Calculated properties

1. FeMn in Pm-3m: BEEF-vdW (remark: doubtful) energy relative to the Pmma structure 34.72 meV/atom